{"compound": "Zn3Ir4Ge", "space_group": "#229", "method": "GGA-PBEsol", "fully quasi-harmonic average linear thermal expansivity at room temperature using the PBEsol functional [10⁻⁶/K]": 10.6, "proportion of the positive thermal expansion contribution cancelled by negative-Grüneisen phonons at room temperature in PBEsol [%]": 0.0}
{"compound": "Tl3Hg4Pd2Pr", "space_group": "#139", "method": "GGA-PBEsol", "fully quasi-harmonic average linear thermal expansivity at room temperature using the PBEsol functional [10⁻⁶/K]": 21.4, "proportion of the positive thermal expansion contribution cancelled by negative-Grüneisen phonons at room temperature in PBEsol [%]": 1}
{"compound": "Be3ThLa2Si3", "space_group": "#193", "method": "GGA-PBEsol", "fully quasi-harmonic average linear thermal expansivity at room temperature using the PBEsol functional [10⁻⁶/K]": 7.6, "degree of compensation of positive thermal expansion by NTE modes at room temperature, calculated with PBEsol [%]": 0.0}
{"compound": "TaZr", "space_group": "#129", "method": "PBEsol, fully quasi-harmonic", "fully quasi-harmonic average linear thermal expansivity at room temperature using the PBEsol functional [10⁻⁶/K]": 6.1}
{"compound": "Ag3Yb", "space_group": "#59", "method": "GGA-PBEsol", "fully quasi-harmonic average linear thermal expansivity at room temperature using the PBEsol functional [10⁻⁶/K]": 29.1, "degree of compensation of positive thermal expansion by NTE modes at room temperature, calculated with PBEsol [%]": 0.0}
{"compound": "AlB2-type LuB2", "method": "GGA-PBEsol", "fully quasi-harmonic average linear thermal expansivity at room temperature using the PBEsol functional [10⁻⁶/K]": 6.3, "degree of compensation of positive thermal expansion by NTE modes at room temperature, calculated with PBEsol [%]": 0.0}
{"compound": "Pd5HoGe3", "space_group": "#38", "method": "GGA-PBEsol", "fully quasi-harmonic average linear thermal expansivity at room temperature using the PBEsol functional [10⁻⁶/K]": 15.6, "proportion of the positive thermal expansion contribution cancelled by negative-Grüneisen phonons at room temperature in PBEsol [%]": 0.0}
{"compound": "Rh3La4", "space_group": "#220", "method": "GGA-PBEsol", "fully quasi-harmonic average linear thermal expansivity at room temperature using the PBEsol functional [10⁻⁶/K]": 12.9, "proportion of the positive thermal expansion contribution cancelled by negative-Grüneisen phonons at room temperature in PBEsol [%]": 0.0}
{"compound": "NiSi2P3", "space_group": "#9", "method": "GGA-PBEsol", "fully quasi-harmonic average linear thermal expansivity at room temperature using the PBEsol functional [10⁻⁶/K]": 3.0, "degree of compensation of positive thermal expansion by NTE modes at room temperature, calculated with PBEsol [%]": 44}
{"compound": "HfTi2N", "space_group": "Cmmm", "method": "PBEsol, fully quasi-harmonic", "fully quasi-harmonic average linear thermal expansivity at room temperature using the PBEsol functional [10⁻⁶/K]": 6.0}
{"compound": "Ru4LaCaSi4", "space_group": "#123", "method": "GGA-PBEsol", "fully quasi-harmonic average linear thermal expansivity at room temperature using the PBEsol functional [10⁻⁶/K]": 7.5, "degree of compensation of positive thermal expansion by NTE modes at room temperature, calculated with PBEsol [%]": 0.0}
{"compound": "SrTl3", "space_group": "Pm-3m", "method": "GGA-PBEsol", "fully quasi-harmonic average linear thermal expansivity at room temperature using the PBEsol functional [10⁻⁶/K]": 45.2, "degree of compensation of positive thermal expansion by NTE modes at room temperature, calculated with PBEsol [%]": 0.0, "isentropic temperature-pressure coefficient (PBEsol, 300 K) [K/GPa]": 19.8}
{"compound": "PaScOs2", "space_group": "Fm-3m", "method": "PBEsol, fully quasi-harmonic", "fully quasi-harmonic average linear thermal expansivity at room temperature using the PBEsol functional [10⁻⁶/K]": 7.3}
{"compound": "LiHg2Cd", "space_group": "Cmcm", "method": "PBEsol, fully quasi-harmonic", "fully quasi-harmonic average linear thermal expansivity at room temperature using the PBEsol functional [10⁻⁶/K]": 46.6}
{"compound": "Ni3InAs", "space_group": "P-6m2", "method": "GGA-PBEsol", "fully quasi-harmonic average linear thermal expansivity at room temperature using the PBEsol functional [10⁻⁶/K]": 15.9, "degree of compensation of positive thermal expansion by NTE modes at room temperature, calculated with PBEsol [%]": 0.0}